Task: estimate the r2SCAN result for C6H9BrN4O (P-1).
Answer: r2SCAN gap without the coupling 3.57 eV

Q: What does r2SCAN give for N2O2Si2Yb (P1)?
A: The r2SCAN gap without the coupling is 0.24 eV.

Q: What does r2SCAN give for Li4O8Pb3 (R-3m)?
A: The r2SCAN gap without the coupling is 1.58 eV.

Q: What does r2SCAN give for CaS3Zr (Pnma)?
A: The r2SCAN gap without the coupling is 1.54 eV.

Q: What does r2SCAN give for Br7CuRb2 (I4/mmm)?
A: The r2SCAN gap without the coupling is 0.58 eV.

Task: estimate the r2SCAN result for AsSe2Te (P1).
Answer: r2SCAN gap without the coupling 0.99 eV

Q: What does r2SCAN give for C18H15Cl2N3O2 (P-1)?
A: The r2SCAN gap without the coupling is 3.26 eV.

Task: estimate the r2SCAN result for Ag3Sc3HfS8 (C2/m).
Answer: r2SCAN gap without the coupling 1.34 eV

Task: estimate the r2SCAN result for CdF2O6S2 (P-3).
Answer: r2SCAN gap without the coupling 5.29 eV

Q: What does r2SCAN give for C6H6Br2O3 (C2/c)?
A: The r2SCAN gap without the coupling is 3.32 eV.

Task: estimate the r2SCAN result for Cl3Li (P21/m).
Answer: r2SCAN gap without the coupling 2.34 eV

Task: estimate the r2SCAN result for La2Hf2O5Se2 (I4/mmm).
Answer: r2SCAN gap without the coupling 2.27 eV